[Boltzmann equation in r2SCAN, with Be's mass set to 24.3] Zn2BeO3 (space group Cmc21), temperature: 300, mass of: Be, mass: 24.3: wave-like tunneling fraction of the lattice thermal conductivity at 300 K from the Boltzmann transport equation in r2SCAN with the mass of one element altered = 1.02 %, Γ_4ph/Γ_total of heat-carrying phonons at 300 K (r2SCAN, BTE, mass of one element changed) = 4.7 %, κ-weighted median phonon MFP at 300 K with mass substitution on one element (Boltzmann transport, r2SCAN meta-GGA) = 167.4 nm, r2SCAN phonon thermal conductivity in the a direction at 300 K from Boltzmann transport theory with one element's mass artificially altered = 18.57 W/m-K, b-axis lattice thermal conductivity at 300 K (BTE, r2SCAN) with the atomic mass of one element changed = 20.88 W/m-K, r²SCAN Boltzmann transport lattice thermal conductivity κ_lat along c at 300 K with an artificial mass for one element = 20.78 W/m-K
[Boltzmann equation in r2SCAN, with La's mass set to 23] GaLaO₆Te (space group No. 163), temperature: 300, mass of: La, mass: 23.0: wave-like tunneling fraction of the lattice thermal conductivity at 300 K from the Boltzmann transport equation in r2SCAN with the mass of one element altered = 5.61 %, Γ_4ph/Γ_total of heat-carrying phonons at 300 K (r2SCAN, BTE, mass of one element changed) = 2.9 %, κ-weighted median phonon MFP at 300 K with mass substitution on one element (Boltzmann transport, r2SCAN meta-GGA) = 37.6 nm, r2SCAN phonon thermal conductivity in the a direction at 300 K from Boltzmann transport theory with one element's mass artificially altered = 10.59 W/m-K, b-axis lattice thermal conductivity at 300 K (BTE, r2SCAN) with the atomic mass of one element changed = 10.59 W/m-K, r²SCAN Boltzmann transport lattice thermal conductivity κ_lat along c at 300 K with an artificial mass for one element = 6.85 W/m-K
[Boltzmann equation in r2SCAN+rVV10, with Hg's mass set to 112.4] ordered Hg₀.₂₅Cd₀.₇₅Se (space group No. 115), temperature: 300, mass of: Hg, mass: 112.4: wave-like tunneling fraction of the lattice thermal conductivity at 300 K from the Boltzmann transport equation in r2SCAN with the mass of one element altered = 12.07 %, Γ_4ph/Γ_total of heat-carrying phonons at 300 K (r2SCAN, BTE, mass of one element changed) = 39.4 %, κ-weighted median phonon MFP at 300 K with mass substitution on one element (Boltzmann transport, r2SCAN meta-GGA) = 7.1 nm, r2SCAN phonon thermal conductivity in the a direction at 300 K from Boltzmann transport theory with one element's mass artificially altered = 1.16 W/m-K, b-axis lattice thermal conductivity at 300 K (BTE, r2SCAN) with the atomic mass of one element changed = 1.16 W/m-K, r²SCAN Boltzmann transport lattice thermal conductivity κ_lat along c at 300 K with an artificial mass for one element = 1.07 W/m-K
[Boltzmann equation in r2SCAN+rVV10, with Ag's mass set to 24.3] Ag₂MgSiTe₄ (space group No. 82), temperature: 300, mass of: Ag, mass: 24.3: wave-like tunneling fraction of the lattice thermal conductivity at 300 K from the Boltzmann transport equation in r2SCAN with the mass of one element altered = 4.31 %, Γ_4ph/Γ_total of heat-carrying phonons at 300 K (r2SCAN, BTE, mass of one element changed) = 28.7 %, κ-weighted median phonon MFP at 300 K with mass substitution on one element (Boltzmann transport, r2SCAN meta-GGA) = 31.7 nm, r2SCAN phonon thermal conductivity in the a direction at 300 K from Boltzmann transport theory with one element's mass artificially altered = 1.72 W/m-K, b-axis lattice thermal conductivity at 300 K (BTE, r2SCAN) with the atomic mass of one element changed = 1.72 W/m-K, r²SCAN Boltzmann transport lattice thermal conductivity κ_lat along c at 300 K with an artificial mass for one element = 1.88 W/m-K
[Boltzmann equation in r2SCAN+rVV10, with Cd's mass set to 200.6] ordered Hg₀.₅Cd₀.₂₅Zn₀.₂₅S (space group No. 121), temperature: 300, mass of: Cd, mass: 200.6: wave-like tunneling fraction of the lattice thermal conductivity at 300 K from the Boltzmann transport equation in r2SCAN with the mass of one element altered = 17.65 %, Γ_4ph/Γ_total of heat-carrying phonons at 300 K (r2SCAN, BTE, mass of one element changed) = 42.5 %, κ-weighted median phonon MFP at 300 K with mass substitution on one element (Boltzmann transport, r2SCAN meta-GGA) = 5.9 nm, r2SCAN phonon thermal conductivity in the a direction at 300 K from Boltzmann transport theory with one element's mass artificially altered = 0.81 W/m-K, b-axis lattice thermal conductivity at 300 K (BTE, r2SCAN) with the atomic mass of one element changed = 0.81 W/m-K, r²SCAN Boltzmann transport lattice thermal conductivity κ_lat along c at 300 K with an artificial mass for one element = 0.57 W/m-K